Computed values

crystal, symmetry, theory, result
Sc2AgSi2 (scandium silver silicide), "P4/mbm, no. 127", r²SCAN, 3d orbital population per Sc atom (occupied states) 2.0; centroid of the occupied Sc 3d PDOS (E_F = 0) -1.87 eV; 4d orbital population per Ag atom (occupied states) 9.7; centroid of the occupied Ag 4d PDOS (E_F = 0) -5.42 eV; 3p orbital population per Si atom (occupied states) 3.2; centroid of the occupied Si 3p PDOS (E_F = 0) -3.16 eV
MnCoRhSb (manganese cobalt rhodium antimonide), "F-43m, no. 216", r²SCAN, 3d orbital population per Mn atom (occupied states) 5.6; centroid of the occupied Mn 3d PDOS (E_F = 0) -3.11 eV; 3d orbital population per Co atom (occupied states) 7.9; centroid of the occupied Co 3d PDOS (E_F = 0) -2.55 eV; 4d orbital population per Rh atom (occupied states) 8.6; centroid of the occupied Rh 4d PDOS (E_F = 0) -3.31 eV
Y3Sc2In3, Immm, r²SCAN, 5p orbital population per In atom (occupied states) 2.4; centroid of the occupied In 5p PDOS (E_F = 0) -1.96 eV
Mn(C3H6O)2(SCN)2, "P-1, no. 2", r2SCAN+rVV10, 2p orbital population per N atom (occupied states) 3.8; N 2p-band center vs. VBM (occupied states) -4.50 eV; 1s orbital population per H atom (occupied states) 0.6; H 1s-band center vs. VBM (occupied states) -5.77 eV; 3d orbital population per Mn atom (occupied states) 5.2; Mn 3d-band center vs. VBM (occupied states) -2.12 eV
Mn2Ti3SnP6O24, "R3, no. 146", r2SCAN+U, 3d orbital population per Mn atom (occupied states) 5.1; Mn 3d-band center vs. VBM (occupied states) -4.17 eV; 3d orbital population per Ti atom (occupied states) 2.0; Ti 3d-band center vs. VBM (occupied states) -4.62 eV; 5s orbital population per Sn atom (occupied states) 0.6; Sn 5s-band center vs. VBM (occupied states) -11.11 eV
MnNi12Ga3, P4/mmm, r²SCAN, 4p orbital population per Ga atom (occupied states) 2.5; centroid of the occupied Ga 4p PDOS (E_F = 0) -4.35 eV
Ba6Sr2Au intermetallic, "Fm-3m, no. 225", r²SCAN, 5p orbital population per Ba atom (occupied states) 6.0; centroid of the occupied Ba 5p PDOS (E_F = 0) -14.76 eV; 5d orbital population per Au atom (occupied states) 9.8; centroid of the occupied Au 5d PDOS (E_F = 0) -5.09 eV
Cs3Pm3PaS8 (cesium promethium protactinium sulfide), "R-3m, no. 166", r2SCAN+rVV10, 5p orbital population per Cs atom (occupied states) 6.0; Cs 5p-band center vs. VBM (occupied states) -9.76 eV; 5d orbital population per Pm atom (occupied states) 1.7; 6d orbital population per Pa atom (occupied states) 2.4; 5f orbital population per Pa atom (occupied states) 1.8; Pa 5f-band center vs. VBM (occupied states) -1.28 eV
Zr2CuGe (zirconium copper germanide), "P2_1/m, no. 11", r²SCAN, 4p orbital population per Ge atom (occupied states) 3.3; centroid of the occupied Ge 4p PDOS (E_F = 0) -2.81 eV
Au5In2 intermetallic, "C2/m, no. 12", r²SCAN, 5d orbital population per Au atom (occupied states) 9.7; centroid of the occupied Au 5d PDOS (E_F = 0) -4.70 eV; 5s orbital population per In atom (occupied states) 1.4; centroid of the occupied In 5s PDOS (E_F = 0) -5.72 eV; 5p orbital population per In atom (occupied states) 2.3; centroid of the occupied In 5p PDOS (E_F = 0) -3.93 eV
CsRb2PuBr6, P21/c, r2SCAN+U, 5p orbital population per Cs atom (occupied states) 6.0; Cs 5p-band center vs. VBM (occupied states) -7.58 eV; 4p orbital population per Rb atom (occupied states) 6.0; Rb 4p-band center vs. VBM (occupied states) -10.16 eV; 6d orbital population per Pu atom (occupied states) 1.9; 5f orbital population per Pu atom (occupied states) 5.2
NaLiOsCl6 (sodium lithium osmium chloride), "P-31c, no. 163", r²SCAN, 5d orbital population per Os atom (occupied states) 6.0; Os 5d-band center vs. VBM (occupied states) -3.54 eV; 3p orbital population per Cl atom (occupied states) 5.5; Cl 3p-band center vs. VBM (occupied states) -3.32 eV
CuTaTe2, P21/m, r²SCAN, 3d orbital population per Cu atom (occupied states) 9.8; centroid of the occupied Cu 3d PDOS (E_F = 0) -3.17 eV; 5d orbital population per Ta atom (occupied states) 4.1; centroid of the occupied Ta 5d PDOS (E_F = 0) -2.45 eV; 5s orbital population per Te atom (occupied states) 1.8; centroid of the occupied Te 5s PDOS (E_F = 0) -12.08 eV
tellurium, "R-3m, no. 166", r2SCAN+rVV10, 5s orbital population per Te atom (occupied states) 1.9; centroid of the occupied Te 5s PDOS (E_F = 0) -11.63 eV; 5p orbital population per Te atom (occupied states) 4.0; centroid of the occupied Te 5p PDOS (E_F = 0) -3.41 eV
HfZrTa2Sn2 intermetallic, "I4mm, no. 107", r²SCAN, 5d orbital population per Hf atom (occupied states) 3.1; centroid of the occupied Hf 5d PDOS (E_F = 0) -1.91 eV; 4d orbital population per Zr atom (occupied states) 3.1; centroid of the occupied Zr 4d PDOS (E_F = 0) -1.76 eV; 5d orbital population per Ta atom (occupied states) 4.1; centroid of the occupied Ta 5d PDOS (E_F = 0) -1.89 eV
Zr3Cu3Zn8, Immm, r²SCAN, 4d orbital population per Zr atom (occupied states) 3.6; centroid of the occupied Zr 4d PDOS (E_F = 0) -1.85 eV; 3d orbital population per Cu atom (occupied states) 9.8; centroid of the occupied Cu 3d PDOS (E_F = 0) -3.16 eV; 3d orbital population per Zn atom (occupied states) 9.9; centroid of the occupied Zn 3d PDOS (E_F = 0) -7.43 eV
K2PdC2 (potassium palladium carbide), "P-3m1, no. 164", r²SCAN, 3p orbital population per K atom (occupied states) 6.0; K 3p-band center vs. VBM (occupied states) -14.04 eV; 4d orbital population per Pd atom (occupied states) 9.3; Pd 4d-band center vs. VBM (occupied states) -1.45 eV; 2p orbital population per C atom (occupied states) 3.3; C 2p-band center vs. VBM (occupied states) -3.21 eV
LaPdPt intermetallic, "Imma, no. 74", r²SCAN, 5d orbital population per Pt atom (occupied states) 8.9; centroid of the occupied Pt 5d PDOS (E_F = 0) -3.45 eV
CsKAuH3 (cesium potassium gold hydride), "P6_3/mmc, no. 194", r²SCAN, 5p orbital population per Cs atom (occupied states) 6.0; Cs 5p-band center vs. VBM (occupied states) -8.34 eV; 3p orbital population per K atom (occupied states) 6.0; K 3p-band center vs. VBM (occupied states) -14.12 eV; 5d orbital population per Au atom (occupied states) 9.8; Au 5d-band center vs. VBM (occupied states) -3.08 eV
Sc9Ga3O2, P-3m1, r²SCAN, 3d orbital population per Sc atom (occupied states) 1.8; centroid of the occupied Sc 3d PDOS (E_F = 0) -1.74 eV; 4s orbital population per Ga atom (occupied states) 1.2; centroid of the occupied Ga 4s PDOS (E_F = 0) -6.67 eV; 4p orbital population per Ga atom (occupied states) 2.9; centroid of the occupied Ga 4p PDOS (E_F = 0) -2.16 eV
chloroaniline, "P2_1/c, no. 14", r2SCAN+rVV10, 3p orbital population per Cl atom (occupied states) 5.2; Cl 3p-band center vs. VBM (occupied states) -2.20 eV
Pt3Sb2 (platinum antimonide), "Ibam, no. 72", r²SCAN, 5d orbital population per Pt atom (occupied states) 9.1; centroid of the occupied Pt 5d PDOS (E_F = 0) -3.53 eV; 5s orbital population per Sb atom (occupied states) 1.7; centroid of the occupied Sb 5s PDOS (E_F = 0) -9.92 eV; 5p orbital population per Sb atom (occupied states) 3.2; centroid of the occupied Sb 5p PDOS (E_F = 0) -4.54 eV
Sc4SiAsSe2, "P2/m, no. 10", r²SCAN, 4p orbital population per As atom (occupied states) 4.1; centroid of the occupied As 4p PDOS (E_F = 0) -3.29 eV; 4p orbital population per Se atom (occupied states) 4.8; centroid of the occupied Se 4p PDOS (E_F = 0) -4.63 eV
GeCl2·2H2O, "P2_1/c, no. 14", r2SCAN+rVV10, 4s orbital population per Ge atom (occupied states) 1.8; Ge 4s-band center vs. VBM (occupied states) -4.77 eV; 4p orbital population per Ge atom (occupied states) 1.3; Ge 4p-band center vs. VBM (occupied states) -2.40 eV; 2p orbital population per O atom (occupied states) 4.9; O 2p-band center vs. VBM (occupied states) -5.16 eV
PdAu3Sn4, P2/c, r²SCAN, 5p orbital population per Sn atom (occupied states) 2.5; centroid of the occupied Sn 5p PDOS (E_F = 0) -3.55 eV
Cs3Gd2Br9 (cesium gadolinium bromide), "R-3c, no. 167", r2SCAN+rVV10, 5p orbital population per Cs atom (occupied states) 6.0; Cs 5p-band center vs. VBM (occupied states) -6.54 eV; 5d orbital population per Gd atom (occupied states) 1.8; 4f orbital population per Gd atom (occupied states) 7.1; Gd 4f-band center vs. VBM (occupied states) -3.59 eV; 4p orbital population per Br atom (occupied states) 5.5
CaRhAl intermetallic, "Pnma, no. 62", r²SCAN, 4d orbital population per Rh atom (occupied states) 8.8; centroid of the occupied Rh 4d PDOS (E_F = 0) -2.36 eV; 3p orbital population per Al atom (occupied states) 2.2; centroid of the occupied Al 3p PDOS (E_F = 0) -2.82 eV
CeAuAl3 intermetallic, "I4mm, no. 107", r²SCAN, 5d orbital population per Ce atom (occupied states) 2.3; centroid of the occupied Ce 5d PDOS (E_F = 0) -2.25 eV; 4f orbital population per Ce atom (occupied states) 1.1; centroid of the occupied Ce 4f PDOS (E_F = 0) -0.42 eV; 5d orbital population per Au atom (occupied states) 9.5; centroid of the occupied Au 5d PDOS (E_F = 0) -5.82 eV
La10Au3As8O10, I4/m, r²SCAN, 4s orbital population per As atom (occupied states) 1.7; centroid of the occupied As 4s PDOS (E_F = 0) -10.82 eV; 4p orbital population per As atom (occupied states) 3.6; centroid of the occupied As 4p PDOS (E_F = 0) -2.84 eV; 2p orbital population per O atom (occupied states) 4.7; centroid of the occupied O 2p PDOS (E_F = 0) -4.32 eV
CaAuScSe3, P21/m, r²SCAN, 5d orbital population per Au atom (occupied states) 9.6; centroid of the occupied Au 5d PDOS (E_F = 0) -4.59 eV; 3d orbital population per Sc atom (occupied states) 1.7; 4p orbital population per Se atom (occupied states) 4.9; centroid of the occupied Se 4p PDOS (E_F = 0) -3.21 eV
Y3MgIn intermetallic, "Cmcm, no. 63", r²SCAN, 4d orbital population per Y atom (occupied states) 2.2; centroid of the occupied Y 4d PDOS (E_F = 0) -1.30 eV; 5s orbital population per In atom (occupied states) 1.2; centroid of the occupied In 5s PDOS (E_F = 0) -5.76 eV; 5p orbital population per In atom (occupied states) 2.8; centroid of the occupied In 5p PDOS (E_F = 0) -1.85 eV
Mg3Ni7As4, C2/m, r²SCAN, 3d orbital population per Ni atom (occupied states) 8.9; centroid of the occupied Ni 3d PDOS (E_F = 0) -2.09 eV; 4s orbital population per As atom (occupied states) 1.7; centroid of the occupied As 4s PDOS (E_F = 0) -12.43 eV; 4p orbital population per As atom (occupied states) 4.2; centroid of the occupied As 4p PDOS (E_F = 0) -4.84 eV